Calculated properties

Mg4Mo2O9 [#15] was studied in r²SCAN+U, where its volume of the unit cell (60 atoms) equals 639.0 Å³.